Compound & Symmetry & Case & Functional & Remark & Result \\
\hline
Nb$_{14}$WIr & Cmmm & - & DFT-r2SCAN & - & R at λ = 450 nm 57 %; R at λ = 550 nm 61 %; R at λ = 633 nm 63 %; R at λ = 650 nm 63 % \\
Cs$_3$AuO & P6$_3$/mmc & - & r2SCAN+rVV10 & - & absolute value of eQV_zz/h at the oxygen nucleus 0.953 MHz; highest nuclear quadrupole resonance frequency of oxygen 0.286 MHz \\
Cs$_2$Hg$_3$NiO$_6$ & R-3 & temperature: 300 & Boltzmann equation in PET-MAD, on a structure that the potential relaxed and DFT didn't & - & directionally averaged lattice contribution to the thermal conductivity at 300 K (MLFF + BTE) 1.55 W m-1 K-1; highest principal lattice thermal conductivity at 300 K from the Peierls–Boltzmann equation with a machine-learned force field 2.33 W m-1 K-1; κ$_L$ along the lowest-κ direction at 300 K (MLIP, BTE) 1.16 W m-1 K-1; κ$_L$ anisotropy (max/min) at 300 K from the phonon BTE with an ML potential 2.01; orientation-averaged phonon thermal conductivity at 300 K excluding phonon-isotope scattering (BTE with MLIP force constants) 1.55 W m-1 K-1; average phonon linewidth-to-frequency ratio at 300 K from the Boltzmann transport equation with a machine-learned interatomic potential 2.59 % \\
CuAu-type InGaAs$_2$ & - & hydrogen interstitial defect, in the growth environment that most promotes this defect & r2SCAN+rVV10 with HSE06 band edges & further charges may be stable & defect formation enthalpy with the Fermi energy at midgap 1.74 eV \\
ScRuIr$_2$B & P4/mmm & - & DFT-r2SCAN & - & average Bader volume per Sc atom 9.7 Å³; average Bader volume per Ru atom 16.3 Å³; average Bader volume per Ir atom 18.7 Å³; average Bader volume per B atom 5.6 Å³ \\
RuV$_2$Te$_6$ & C2/c & - & r2SCAN+rVV10 & - & DOS at the Fermi level 0.29 per eV per atom \\
CaYZn$_4$ & Immm & (100) surface, 4.4 Å slab & DFT-PBEsol & - & electron work function 3.62 eV \\
Sr2InRuO6 & C2/m & - & DFT-HSE06 & - & calculated electronic band gap 2.59 eV \\
C$_{10}$H$_{16}$O$_4$S$_2$ & P-1 & - & DFT-HSE06 & - & calculated E$_g$^dir 4.88 eV; calculated energy gap including spin-orbit interaction 4.76 eV \\
DyPtGe$_2$ & Immm & - & DFT-r2SCAN & - & volume-normalized absorption cross section of a small nanosphere in water (400–700 nm) 12 μm²/μm³; volume-normalized absorption cross section of a small nanosphere in water (700–1350 nm) 6.0 μm²/μm³ \\
L12 TiIr$_3$ & Pm-3m & - & vdW-DF3-opt1 & - & lowest Γ-point phonon frequency excluding acoustic modes (imaginary reported as negative) 129.5 cm⁻¹ \\
LaIrPdAs$_2$ & P4/nmm & tin atom occupying an arsenic lattice site (5-fold site), 1/16 substitution & GAM & doubtful: the differences between the cells may be largely numerical noise or rounding & density of states within about 0.4 eV of the Fermi energy 0.509 states/eV per atom \\
SrCdB8O14 & Pm & - & DFT-HSE06 & - & calculated E$_g$^dir 5.61 eV \\
InIr gate on HfO$_2$ & - & - & DFT-r2SCAN & a learned potential made the glass; this method failed a lab check: effective work function on HfO₂ & gate electrode EWF 4.00 eV \\
P21/m ZrTe3(10-1) on Pnma Sb2S3(100) & - & - & r2SCAN+rVV10 with HSE06 band edges & this method failed a lab check: a barrier's change between two metals on one substrate & n-type barrier height 0.452 eV; p-type barrier height 1.33 eV \\
NiFe(PO4)2 & R3 & - & r2SCAN+U & - & ΔE$_{hull}$ 119 meV/atom; density 3.60 g/cm3 \\
C5H6Br2S5 & P-1 & - & r2SCAN+rVV10 & - & bulk modulus B 10 GPa \\
ZrFeCoGe$_2$ & I-4m2 & - & DFT-r2SCAN & - & elastic shear modulus 55.3 GPa; Young modulus 147 GPa; Poisson's ratio ν 0.33; density 7.72 g/cm3; incompressibility K 147 GPa; universal anisotropic index 0.32 \\
Zr$_5$BiAs$_2$ & I4/mcm & - & DFT-r2SCAN & - & number of 4s electrons per arsenic atom in filled states 1.5; E$_F$-referenced center of mass of the occupied As 4s partial DOS -11.84 eV; number of 4p electrons per arsenic atom in filled states 3.6; E$_F$-referenced center of mass of the occupied As 4p partial DOS -4.04 eV \\
Sr$_4$InP & C2/c & - & DFT-r2SCAN & - & resistivity–mean free path product along the worst axis 199 ×10⁻¹⁶ Ω m²; current spin polarisation P 79 % \\
YCrWO6 & Pna21 & - & r2SCAN+U and HSE06 & - & highest infrared-active longitudinal optical mode frequency 895 cm⁻¹ \\
Sr2PdPtO6 & P312 & - & DFT (LDA) & - & electron effective mass 1.63 m_0 \\
BaAl$_4$O$_7$ & Pmn2$_1$ & - & DFT-r2SCAN & - & E$_f$ -3.29 eV per atom \\
plumboselite (Pb3O2(SeO3)) & Cmc21 & electrons & HSE06 + spin-orbit coupling & - & thermoelectric power (TEP) at 300 K with doping of 1e+18 per cubic centimetre -429 uV/K; thermoelectric power (TEP) at 300 K with doping of 1e+19 per cubic centimetre -241 uV/K; thermoelectric power (TEP) at 300 K with doping of 1e+20 per cubic centimetre -123 uV/K; thermoelectric power (TEP) at 300 K with doping of 1e+21 per cubic centimetre -66 uV/K \\